Sc3MgNi2 (P4/mmm)
functional: r2SCAN
shortest Sc–Ni bond length: 2.69 Å
dNN(Mg–Mg): 3.16 Å